First-principles data

## Nb3 W1 (Fm-3m, cubic)
DFT (PBE) results
unit-cell volume: 278.8 Å³
number of atoms in the cell: 16

## Ag1 Ca6 Rh1 Sr2 (Fm-3m, cubic)
DFT (r2SCAN) results
unit-cell volume (Z = 4): 1559 Å³

## Ba8 Bi5 Te1 (I-4, tetragonal)
r2SCAN+rVV10 results
unit-cell volume (Z = 2): 1181 Å³
volume per atom: 42.17 Å³

## La2CuN3 (Immm)
DFT (PBEsol) results
unit-cell volume (Z = 2): 175.2 Å³

## RuO4 (ruthenium tetroxide) (I-42m, tetragonal)
PET-OMat-S+D3(BJ) (machine-learned potential) results
unit-cell volume: 158.1 Å³
number of formula units Z: 2

## Au3 Si1 Sr2 (R-3m, rhombohedral)
hybrid DFT (HSE06) results
unit-cell volume (hexagonal axes): 399.9 Å³
number of formula units Z: 3
volume per atom: 22.22 Å³

## Pd5InTe (P4/mmm)
DFT (r2SCAN) results
unit-cell volume (Z = 1): 122.8 Å³

## Cu3 Na1 O4 (Pm-3n, cubic)
DFT (r2SCAN) results
unit-cell volume (Z = 2): 157.9 Å³

## Pb2SSe (R-3m)
rev-vdW-DF2 results
unit-cell volume (hexagonal axes): 334.7 Å³
number of atoms in the cell: 12

## Cd2P2Se6 (cadmium phosphorus triselenide) (R-3, rhombohedral)
vdW-DF3-opt2 results
unit-cell volume (hexagonal axes, Z = 3): 733.5 Å³

## MnAgGa (P63/mmc)
DFT (r2SCAN) results
unit-cell volume: 96.55 Å³
number of formula units Z: 2

## Tl2SiF6 (Fm-3m)
SevenNet-0 (machine-learned potential) results
unit-cell volume: 649.5 Å³
number of atoms in the cell: 36